HfPd6Ag (Amm2) | BEEF-vdW (remark: doubtful: it includes the strain energy of another functional's geometry) | formation enthalpy -0.44 eV per atom
orthorhombic YSc₃ (Pmm2, orthorhombic) | r2SCAN meta-GGA | formation enthalpy 0.04 eV per atom
rhombohedral Zr₆CSb (R3̄, rhombohedral) | MS-B86bl | formation enthalpy -0.45 eV per atom
cubic K₂HfWO₆ (Fm3̄m, cubic) | LAK | formation enthalpy -2.89 eV per atom
orthorhombic Zr₂Cu₃AgSi₄ (C222, orthorhombic) | DFT-LDA (remark: doubtful: it includes the strain energy of another functional's geometry) | formation enthalpy -0.45 eV per atom
Zr4GeC2 (Cmcm) | r2SCAN meta-GGA | formation enthalpy -0.91 eV per atom
tetragonal Zn₂SnS₄ (I4̄2m, tetragonal) | r2SCAN+rVV10 | formation enthalpy -0.73 eV per atom
orthorhombic Ba₂GdInS₅ (Cmc2₁, orthorhombic) | r2SCAN+rVV10 | formation enthalpy -2.04 eV per atom
rhombohedral Hf₂GaC (R3m, rhombohedral) | r2SCAN meta-GGA | formation enthalpy -0.84 eV per atom
tetragonal Mg₃TaIr₄ (P4/mmm, tetragonal) | r2SCAN meta-GGA | formation enthalpy -0.62 eV per atom
cubic LiTl₂CrF₆ (Fm3̄m, cubic) | r2SCAN+U | formation enthalpy -2.67 eV per atom
C15 LaRu2 (Fd-3m) | r2SCAN+rVV10 | formation enthalpy -0.09 eV per atom
tetragonal Li₂Cu₂TiS₄ (I4̄2m, tetragonal) | r2SCAN meta-GGA | formation enthalpy -1.16 eV per atom
orthorhombic PbNb₈O₁₄ (Pbam, orthorhombic) | r2SCAN meta-GGA | formation enthalpy -2.56 eV per atom
monoclinic BaTh(PO₄)₂ (C2/c, monoclinic) | r2SCAN meta-GGA | formation enthalpy -3.22 eV per atom
monoclinic Sr₂NiSi₂ (C2/m, monoclinic) | r2SCAN meta-GGA | formation enthalpy -0.44 eV per atom
tetragonal Ag₆ZnGa (P4/mmm, tetragonal) | PET-MAD-S 1.6 (machine-learned potential) | formation enthalpy 0.01 eV per atom
Ba5Sr4 (I4/mmm) | r2SCAN meta-GGA | formation enthalpy -0.01 eV per atom
orthorhombic Y₆CoS₄ (Cmcm, orthorhombic) | r2SCAN meta-GGA | formation enthalpy -1.68 eV per atom
orthorhombic ScZr₂Fe (Imm2, orthorhombic) | r2SCAN meta-GGA | formation enthalpy 0.03 eV per atom
trigonal MgZrN₂ (P3m1, trigonal) | r2SCAN meta-GGA | formation enthalpy -1.52 eV per atom
tetragonal La₂CoTiS₅ (P4mm, tetragonal) | r2SCAN+rVV10 | formation enthalpy -1.70 eV per atom
orthorhombic NaIn₃Cl₄ (Pmn2₁, orthorhombic) | r2SCAN+rVV10 | formation enthalpy -1.19 eV per atom
triclinic Ti₂Se₅ (P1, triclinic) | r2SCAN+rVV10 | formation enthalpy -1.10 eV per atom